derived from r²SCAN and from the RPA on the volume (on r²SCAN's orbitals) gives tetragonal silver gallium ditelluride [I-42d] a contraction due to the RPA correction of 1.5 %.